- KCuC2 [C2/m]: PET-MAD-S 1.6+D3(BJ) (machine-learned potential) unit cell volume 174.5 Å³, number of atoms in the cell 8, volume per atom 21.81 Å³
- Nb4AlN5 [C2/m]: PET-OMat-S (machine-learned potential) unit cell volume (Z = 2) 210.9 Å³
- Al5P4As [Imm2, no. 44]: DFT-LDA unit-cell volume 410.5 Å³, number of formula units Z 2
- L12 Ni3Fe [Pm-3m]: DFT-LDA cell volume (4 atoms) 41.03 Å³
- Ge5Si [I-4m2, no. 119]: DFT (PBEsol) volume of the conventional unit cell (12 atoms) 269.3 Å³
- Sr2AgAl intermetallic [C2, no. 5]: DFT (PBEsol) cell volume 252.1 Å³, number of atoms in the cell 8, volume per atom 31.51 Å³
- beryllium lead zinc telluride (Be2PbZnTe4) [P3m1, no. 156]: r2SCAN meta-GGA unit cell volume (8 atoms) 231.8 Å³
- vanadium nickel zinc boride (V4Ni2ZnB4) [Immm, no. 71]: r2SCAN meta-GGA cell volume 212.5 Å³, number of formula units Z 2
- Sc3AlO6 [R-3]: r2SCAN meta-GGA unit cell volume (hexagonal axes) 659.1 Å³, number of atoms in the cell 60
- Y2ThGeSe3 [Cc, no. 9]: r2SCAN+rVV10 cell volume (28 atoms) 672.3 Å³
- lithium lead manganese chloride (Li2PbMnCl6) [R-3, no. 148]: HSE06 hybrid DFT unit-cell volume (hexagonal axes) 732.1 Å³, number of formula units Z 3, volume per atom 24.40 Å³
- Cd4(SH)S3Cl [P21/m, no. 11]: r2SCAN+rVV10 cell volume V (Z = 2) 474.6 Å³
- TiRh4Al5 intermetallic [P4/mmm, no. 123]: PET-OMAD-S (machine-learned potential) unit cell volume 137.0 Å³, number of formula units Z 1
- C7H4AgNO2S2 [P21/c, no. 14]: r2SCAN+rVV10 unit-cell volume (68 atoms) 803.8 Å³
- Ti3InN [Pmmm]: PET-OMAD-S (machine-learned potential) unit cell volume 73.32 Å³, number of formula units Z 1
- gallium zirconium oxide (Ga2ZrO5) [Cmcm, no. 63]: SevenNet-l3i5 (machine-learned potential) unit cell volume 404.2 Å³, number of formula units Z 4
- Eu2SeS3 [Imm2, no. 44]: DFT (PBEsol) unit-cell volume 279.2 Å³, number of formula units Z 2
- molybdenum rhodium tin germanide (Mo2Rh12SnGe) [I4/mmm, no. 139]: DFT (PBEsol) cell volume V 450.3 Å³, number of formula units Z 2
- PtCoRh3Ni3 [Pmm2]: DFT (PBEsol) cell volume V 98.51 Å³, number of formula units Z 1
- Sr3La3Zn2RuO12 [Cm]: r2SCAN meta-GGA volume of the conventional unit cell (Z = 2) 583.4 Å³
- praseodymium silver oxide (PrAg7O12) [Im-3, no. 204]: r2SCAN meta-GGA conventional cell volume 484.0 Å³, number of atoms in the cell 40
- Pd2ZrIn [Fm-3m]: PBE+D3 unit cell volume (16 atoms) 280.5 Å³
- PtCu6 intermetallic [R-3m, no. 166]: r2SCAN meta-GGA cell volume (hexagonal axes) 254.3 Å³, number of formula units Z 3
- LaCuOTe (lanthanum copper oxytelluride) [P4/nmm, no. 129]: BLYP cell volume 177.0 Å³, number of formula units Z 2, volume per atom 22.13 Å³
- strontium zinc oxide (SrZn2O3) [Immm, no. 71]: r2SCAN meta-GGA volume of the conventional unit cell 148.0 Å³, number of formula units Z 2
- CaHgO2 [R-3m]: r2SCAN+rVV10 conventional cell volume (hexagonal axes, Z = 3) 203.5 Å³
- Cu(NO3)2 (copper nitrate) [Cmce, no. 64]: r2SCAN+rVV10 volume of the unit cell 566.3 Å³, number of formula units Z 4
- HfAsTe [Immm, no. 71]: r2SCAN+rVV10 cell volume V (12 atoms) 266.4 Å³
- Ni2SnSe2 [I4/mmm]: r2SCAN+rVV10 cell volume V 182.4 Å³, number of formula units Z 2, volume per atom 18.24 Å³
- Y2O2Se (yttrium oxyselenide) [P-3m1, no. 164]: HSE06 hybrid DFT cell volume (Z = 1) 85.95 Å³
- CrFeO3 [R-3]: DFT (PBE) volume of the unit cell (hexagonal axes, 30 atoms) 300.6 Å³
- ZnPbAsSb [I212121]: vdW-DF2 volume of the conventional unit cell (Z = 4) 546.9 Å³